Calculated properties

[DFT (r2SCAN)] Y2Tc3Si4 [P21/c]: net magnetic moment = 0.0 μB/atom
[DFT (r2SCAN)] CuV3O8 [P-1]: net magnetic moment = 0.0 μB/atom
[DFT (r2SCAN)] Sc2Pd3PtGa2 [Pmc21]: net magnetic moment = 0.0 μB/atom
[DFT (r2SCAN)] Sc6RuBi2 [P-62m]: net magnetic moment = 0.1 μB/atom
[DFT (r2SCAN)] Sr3Rh2O7 [I4/mmm] (remark: the magnetic order is undecided): net magnetic moment = 0.2 μB/atom
[hybrid DFT (HSE06)] LaCuO3 [R-3c]: net magnetic moment = 0.0 μB/atom
[DFT (r2SCAN)] V15Mn [Cmmm]: net magnetic moment = 0.1 μB/atom
[DFT (r2SCAN)] antiperovskite Mn3CuN [Pm-3m] (remark: the magnetic order is undecided): net magnetic moment = 2.1 μB/atom